Computed values

At the r²SCAN level, ordered CoAs0.5P0.5 (P21/m) shows a total magnetic moment per atom of 0.16 μ_B/atom.